{"compound": "tetragonal gadolinium yttrium vanadium oxide (GdYV2O8)", "space_group": "I-4m2", "system": "calculated at 300 K", "method": "r²SCAN", "lattice thermal conductivity along the a axis [W/m-K]": 7.2, "lattice contribution to the b-axis thermal conductivity [W/m-K]": 7.2, "lattice thermal conductivity along the c axis [W/m-K]": 8.8}
{"compound": "YZnGa", "space_group": "Imm2", "system": "-3% uniaxial strain along [001]", "method": "GGA-PBEsol", "lattice parameter a [Å]": 4.387, "unit-cell parameter b [Å]": 7.145, "c [Å]": 7.274, "D_calc [g/cc]": 6.526, "average nearest-neighbor distance [Å]": 2.648, "shortest bond length from Y to its first coordination sphere [Å]": 2.992}
{"compound": "monoclinic barium bismuth antimonide (Ba5Bi5Sb2)", "space_group": "C2/m", "method": "r²SCAN+rVV10", "electron occupation of the 5s subshell per antimony atom": 1.9, "centroid of the occupied Sb 5s PDOS (E_F = 0) [eV]": -8.96, "electron occupation of the 5p subshell per antimony atom": 3.9, "centroid of the occupied Sb 5p PDOS (E_F = 0) [eV]": -2.42}
{"compound": "triclinic manganese tin oxide (Mn5SnO8)", "space_group": "P1", "method": "r²SCAN+U", "E_hull [meV atom⁻¹]": 85, "D_calc [g/cc]": 5.21, "formation enthalpy with spin-orbit coupling [eV atom⁻¹]": -1.938}
{"compound": "tetragonal uranium palladium silicide (UPd2Si2)", "space_group": "I4/mmm", "method": "GGA-PBEsol", "R at 589 nm [%]": 52.97, "index of refraction n for 589 nm light": 2.430, "optical constant k at λ = 589 nm": 2.984, "index of refraction n for 193 nm light": 1.996, "optical constant k at λ = 193 nm": 2.203}
{"compound": "a-Si0.65La0.35O0.644N0.787", "method": "r²SCAN+rVV10", "remark": "a learned potential made the glass", "material density [g/cc]": 4.40}
{"compound": "orthorhombic intermetallic Y6Co2Zn", "space_group": "Immm", "method": "r²SCAN", "nearest-neighbour spacing d(Co–Co) [Å]": 2.16, "shortest Y–Co bond length [Å]": 2.82, "shortest Y–Zn bond length [Å]": 2.98}
{"compound": "orthorhombic intermetallic LaCuZn", "space_group": "Pmma", "method": "r²SCAN", "ε_2 at 0.5 eV excluding the intraband (Drude) term": 97, "ε_2 at 0.75 eV excluding the intraband (Drude) term": 64, "ε_2 at 1 eV excluding the intraband (Drude) term": 52, "ε_2 at 1.25 eV excluding the intraband (Drude) term": 30, "ε_2 at 1.5 eV excluding the intraband (Drude) term": 26, "ε_2 at 2 eV excluding the intraband (Drude) term": 10}
{"compound": "orthorhombic lanthanum ruthenium silicide (LaRuSi2)", "space_group": "Cmcm", "system": "(061) facet", "method": "r²SCAN", "surface energy γ [J/m2]": 1.34}
{"compound": "orthorhombic lanthanum niobium oxide (La3NbO7)", "space_group": "Pnma", "system": "calculated at 300 K", "method": "r²SCAN", "50% quantile of the κ_L-weighted phonon frequency distribution for a 100 nm grain size [cm^-1]": 71, "90% quantile of the κ_L-weighted phonon frequency distribution for a 100 nm grain size [cm^-1]": 318}
{"compound": "tetragonal strontium niobium oxide (Sr2NbO4)", "space_group": "I4/mmm", "method": "HISS", "atomic volume [Å³/atom]": 14.4}
{"compound": "cubic cadmium silicide (Cd2Si)", "space_group": "Fm-3m", "method": "r²SCAN", "wavenumber of the lowest-lying optical phonon at the Brillouin zone centre (negative if imaginary) [cm^-1]": 101.2}
{"compound": "monoclinic cesium thallium chloride (CsTlCl4)", "space_group": "P2_1/c", "method": "r²SCAN+rVV10", "band center ε_3p − E_VBM of occupied Cl states [eV]": -0.92}
{"compound": "orthorhombic intermetallic Sc6Ir5Zn", "space_group": "Immm", "method": "r²SCAN", "elastic stiffness constant C44 [GPa]": 80.8, "elastic stiffness constant C55 [GPa]": 43.0, "elastic stiffness constant C66 [GPa]": 81.0}
{"compound": "PrCo2B2C", "space_group": "I4/mmm", "method": "r²SCAN", "electron occupation of the 2p subshell per carbon atom": 3.2, "centroid of the occupied C 2p PDOS (E_F = 0) [eV]": -4.35}
{"compound": "monoclinic ordered Sc2Te2.5S0.5", "space_group": "C2/m", "system": "electrons", "method": "r²SCAN with spin–orbit coupling", "remark": "The undoped crystal's own electrons and holes change the coefficient by 10 μV/K or more up to 10²⁰ per cm³ at 300 K, up to 10²¹ at 600 K and up to 10²¹ at 900 K, and the second set's often at heavier doping and lower temperature too. Those values, of which some even have their sign reversed, hang on the overlap, and on giving electrons and holes the same relaxation time. r2SCAN can close a real gap", "Seebeck coefficient (1e+21 cm⁻³ doping, 300 K) [μV/K]": -19}
{"compound": "orthorhombic intermetallic YNiIn", "space_group": "Pnma", "method": "r²SCAN", "D_calc [g/cc]": 7.204, "average nearest-neighbor distance [Å]": 2.722, "lattice parameter a [Å]": 6.893, "unit-cell parameter b [Å]": 4.394, "c [Å]": 7.988, "shortest distance between nickel and a neighbouring atom [Å]": 2.656}
{"compound": "monoclinic Bi2CuSbO6", "space_group": "P2_1/c", "system": "Nd substituting for Bi, at the defect's most favorable μ limit", "method": "r²SCAN with HSE06 band edges", "remark": "further charges may be stable", "formation energy at the VBM for charge state 0 [eV]": -0.01}
{"compound": "SrGe2As2", "space_group": "R-3m", "system": "sheet, 2 layers", "method": "r²SCAN+rVV10", "surface electron affinity χ [eV]": 3.94}
{"compound": "monoclinic MgTeO4", "space_group": "P2/c", "system": "Sm substituting for Mg, host decomposition products as atomic reservoirs", "method": "r²SCAN with HSE06 band edges", "remark": "further charges may be stable", "defect formation energy with E_F halfway between the VBM and CBM [eV]": 0.94}
{"compound": "monoclinic Ag2P2O5F2", "space_group": "C2/c", "method": "r²SCAN+rVV10", "E_hull [meV atom⁻¹]": 2, "crystal binding energy relative to isolated atoms [eV atom⁻¹]": 4.59, "D_calc [g/cc]": 4.58}
{"compound": "tetragonal Cs2AsOF5", "space_group": "I4mm", "method": "MACE-MPA-0 (machine-learned potential)", "remark": "without LO-TO splitting", "highest optical phonon frequency at Γ [cm^-1]": 811}
{"compound": "orthorhombic barium aluminum arsenide (Ba3AlAs3)", "space_group": "Cmce", "method": "r²SCAN with spin–orbit coupling", "spin splitting ΔE_VB [meV]": 0.00, "spin-splitting coefficient α_VB [eV Å]": 0.00, "SOC-induced conduction-band spin splitting [meV]": 0.00, "conduction-band spin-splitting constant α [eV Å]": 0.00}
{"compound": "monoclinic Sr2Te3O8", "space_group": "C2/c", "method": "r²SCAN", "elastic stiffness constant C46 [GPa]": 0.6}
{"compound": "trigonal BiB2O4(OH)", "space_group": "P3_1", "method": "r²SCAN", "static dielectric constant": 19.8}
{"compound": "TiTa3Mo2", "space_group": "P4/mmm", "method": "r²SCAN", "D(E_F) [per eV per atom]": 1.04}
{"compound": "monoclinic strontium gallium niobium oxide (SrGaNbO5)", "space_group": "C2/c", "method": "r²SCAN", "calculated direct gap E_g^dir [eV]": 3.58}
{"compound": "monoclinic intermetallic AgIn8Bi2", "space_group": "C2/m", "method": "r²SCAN", "bare conduction-electron plasma energy E_p [eV]": 5.51, "lowest of the three principal unscreened plasma energies [eV]": 5.05, "energy of the lowest plasmon mode [eV]": 11.10, "plasmonic figure of merit −ε′/ε″ at 633 nm": 1.1, "solar absorptance of an opaque sample [%]": 19, "T_lum (film thickness 10 nm) [%]": 14}
{"compound": "monoclinic barium yttrium silver sulfide (Ba2YAg5S6)", "space_group": "C2/m", "method": "r²SCAN", "atomic volume [Å³/atom]": 23.3}
{"compound": "Ba3OTe2", "space_group": "Pnma", "system": "at 600 K", "method": "r²SCAN+rVV10", "a-axis lattice thermal conductivity of a single 100 nm grain [W/m-K]": 0.46, "b-axis lattice thermal conductivity of a single 100 nm grain [W/m-K]": 0.85, "lattice thermal conductivity κ_L of an individual 100 nm crystallite along the c axis [W/m-K]": 0.43}
{"compound": "monoclinic Ta3TeBr7", "space_group": "Cm", "method": "r²SCAN+rVV10", "E_hull [meV atom⁻¹]": 0.0, "crystal binding energy relative to isolated atoms [eV atom⁻¹]": 4.41, "D_calc [g/cc]": 6.83, "formation enthalpy with spin-orbit coupling [eV atom⁻¹]": -0.964}
{"compound": "tetragonal intermetallic Zr3Ga2", "space_group": "P4/mbm", "method": "r²SCAN", "plasma frequency ω_p [eV]": 2.26, "Fermi velocity v_F (rms) [×10⁵ m/s]": 2.47, "ρλ [×10⁻¹⁶ Ω m²]": 25.2, "lowest Drude plasma frequency [eV]": 2.06, "ω_p,max [eV]": 2.36, "ρ_0λ along the best axis [×10⁻¹⁶ Ω m²]": 22.9}